RhSnSbO6 (P4_2nm, tetragonal) | DFT-r2SCAN | shear modulus μ 99.0 GPa | Young's modulus E 259 GPa | Poisson's ratio ν 0.31 | ρ 7.07 g/cm^3 | bulk modulus B 219 GPa | universal anisotropy index A^U 2.5
Sr3GeO (Pnma, orthorhombic), O antisite on the Ge site, in the growth that favours it most | r²SCAN+rVV10 with HSE06 band edges (remark: further charges may be stable) | E_form at the VBM (q = +2) 1.94 eV | E_form at the VBM (q = +1) 1.63 eV | E_form at the VBM (q = 0) 1.95 eV
KAg2AsO4 (I-42m, tetragonal) | DFT-r2SCAN | dNN(As–O) 1.70 Å | dNN(Ag–O) 2.34 Å | dNN(K–O) 2.87 Å
In6Ga2TeSe7, atomically thin sheet | MS1 (remark: doubtful) | electron affinity χ 4.09 eV
Na2BaPbBr6 (R3) | r²SCAN+rVV10 | calculated smallest direct gap including spin–orbit coupling (SOC) 3.53 eV
Ag2CuTaSe4 (P-42m, tetragonal) | r²SCAN+rVV10 with the gap of HSE06, with independent particles | film extinction coefficient at 193 nm 1.18 | index of refraction of the film at 193 nm 2.02
Sc4RuIr2Sn (R-3m, rhombohedral) | DFT-r2SCAN (remark: metallic, and in good metals electrons carry most of the heat) | Pugh's ratio B/G 2.45 | P-wave velocity VP 4.84 km s⁻¹ | shear sound velocity 2.49 km s⁻¹ | average speed of sound 2.79 km s⁻¹ | Debye characteristic temperature 318 K | amorphous limit of the lattice thermal conductivity 0.80 W/(m·K)
LaRhGa2 (Cmcm, orthorhombic) | DFT-r2SCAN | Bader volume averaged over La sites 22.1 Å³ | Bader volume averaged over Rh sites 21.2 Å³ | Bader volume averaged over Ga sites 18.5 Å³